DFT results

When Ti2ON (space group P4/mmm) is calculated with rMS-RPBEl, the unit cell volume (Z = 1) is 38.98 Å³.
We ran r2SCANh on CuZn2GaSe4 (space group P-42m) and found that its unit cell volume is 177.7 Å³ and its number of atoms in the cell is 8.
We ran r2SCAN meta-GGA on Ag3AsS4 (space group Pmn2_1) and found that its volume of the unit cell is 361.6 Å³ and its number of formula units Z is 2.
When TaIr4Ge (space group Cm) is calculated with r2SCAN meta-GGA, the unit cell volume (24 atoms) is 358.3 Å³.
When Sr3GeO (space group R-3) is calculated with r2SCAN meta-GGA, the unit-cell volume (hexagonal axes) is 859.2 Å³ and the number of atoms in the cell is 30.
We ran r2SCAN meta-GGA on NbPtSi (space group Pnma) and found that its unit cell volume (Z = 4) is 182.3 Å³.
We ran DFT (PBEsol) on In2Al2N3As (space group R3m) and found that its unit-cell volume (hexagonal axes) is 368.4 Å³ and its number of atoms in the cell is 24.
We ran SevenNet-0 (machine-learned potential) on Sn2TeO5 (space group C2/c) and found that its conventional cell volume (Z = 4) is 479.8 Å³ and its volume per atom is 14.99 Å³.
We ran r2SCAN meta-GGA on Ge4P5N3 (space group R3) and found that its cell volume V (hexagonal axes, Z = 3) is 505.4 Å³.
When tetragonal CsPb2Br5 (space group I4/mcm) is calculated with r2SCAN+rVV10, the conventional cell volume is 1071 Å³, the number of formula units Z is 4 and the volume per atom is 33.46 Å³.
We ran DFT (PBEsol) on cubic perovskite SrTaO3 (space group Pm-3m) and found that its conventional cell volume is 65.10 Å³ and its number of formula units Z is 1.
We ran DFT (PBEsol) on MnFe5Co2 (space group I4/mmm) and found that its cell volume V (16 atoms) is 174.8 Å³.